Simulation summary

Calculations on the junction between Si0.09375Ge0.78125Sn0.125 and Ge0.84375Si0.15625 on a (001) Si0.34375Ge0.65625 substrate with HSE06 + SOC yield an electron barrier from the first layer into the second of 0.0720 eV, a hole barrier from the first layer into the second of 0.354 eV, a calculated first layer's gap of 0.443 eV and a calculated second layer's gap of 0.869 eV.

With HSE06 + SOC, we obtain for Zn0.3125Cd0.6875Se/Cd0.125Mg0.875Se on InP(001) an electron barrier from the first layer into the second of 0.857 eV, a hole barrier from the first layer into the second of 0.735 eV, a calculated first layer's gap of 1.56 eV and a calculated second layer's gap of 3.15 eV.

Calculations on the junction between β-Ga1.75In0.25O3 and β-Ga1.75Al0.25O3 on a (001) β-Ga1.75Al0.25O3 substrate with a dielectric-dependent hybrid + SOC yield an electron barrier from the first layer into the second of 0.395 eV, a calculated first layer's gap of 4.90 eV and a calculated second layer's gap of 5.30 eV.

With HSE06 + SOC, we obtain for the junction between GaSb and InSb0.0625As0.9375 on a (110) InAs substrate an electron barrier from the first layer into the second of -0.929 eV, a hole barrier from the first layer into the second of 0.530 eV, a calculated first layer's gap of 0.619 eV and a calculated second layer's gap of 0.221 eV.

Calculations on the junction between InP0.125As0.875 and Al0.625In0.375As on a (001) InP substrate with HSE06 + SOC yield an electron barrier from the first layer into the second of 0.804 eV, a hole barrier from the first layer into the second of 0.360 eV, a calculated first layer's gap of 0.447 eV and a calculated second layer's gap of 1.61 eV.

With HSE06 + SOC, we obtain for the junction between ZnTe0.5Se0.5 and Cd0.625Hg0.375S on a (110) InP substrate an electron barrier from the first layer into the second of -1.265 eV, a hole barrier from the first layer into the second of 0.720 eV, a calculated first layer's gap of 1.914 eV and a calculated second layer's gap of 1.369 eV.

With HSE06 + SOC, we obtain for the junction between Mg0.9375Zn0.0625S and ZnS0.1875Se0.6875Te0.125 on a (001) GaAs substrate an electron barrier from the first layer into the second of -0.490 eV, a hole barrier from the first layer into the second of -1.751 eV, a calculated first layer's gap of 4.382 eV and a calculated second layer's gap of 2.141 eV.

Calculations on the junction between Si and Ge0.1875Si0.8125 on a (110) Si substrate with HSE06 + SOC yield an electron barrier from the first layer into the second of 0.0392 eV, a hole barrier from the first layer into the second of -0.207 eV, a calculated first layer's gap of 1.12 eV and a calculated second layer's gap of 0.955 eV.

With HSE06 + SOC, we obtain for the junction between GaAs and MgTe0.125S0.875 on a (110) GaAs substrate (remark: this method failed a lab check: barrier for electrons) an electron barrier from the first layer into the second of 0.454 eV.

Calculations on the junction between Zn0.25Cd0.75S0.875Se0.125 and ZnSe on a (001) ZnSe substrate with HSE06 + SOC yield an electron barrier from the first layer into the second of 0.657 eV, a hole barrier from the first layer into the second of -0.456 eV, a calculated first layer's gap of 2.122 eV and a calculated second layer's gap of 2.323 eV.

Calculations on the junction between β-Al1.25In0.5Ga0.25O3 and β-Ga1.25Al0.75O3 on a (010) β-Ga2O3 substrate with a dielectric-dependent hybrid + SOC yield an electron barrier from the first layer into the second of 0.356 eV, a calculated first layer's gap of 5.590 eV and a calculated second layer's gap of 5.781 eV.

With HSE06 + SOC, we obtain for In0.6875Ga0.3125As0.6875P0.3125/In0.5625Al0.25Ga0.1875As on InP(001) an electron barrier from the first layer into the second of 0.181 eV, a hole barrier from the first layer into the second of 0.008 eV, a calculated first layer's gap of 0.792 eV and a calculated second layer's gap of 0.981 eV.